1. monoclinic AuCs4InSn3 (Cc, monoclinic): r2SCAN meta-GGA volume of the unit cell (36 atoms) 1569 Å³
2. AcLuSe3 (Cmcm): MACE-MPA-0 (machine-learned potential) cell volume (20 atoms) 564.3 Å³
3. orthorhombic CuSiY2 (Amm2, orthorhombic): r²SCAN+rVV10 conventional cell volume 175.8 Å³, number of atoms in the cell 8
4. tetragonal AuTi2Zn (I4/mmm, tetragonal): vdW-DF3-opt1 conventional cell volume (8 atoms) 124.6 Å³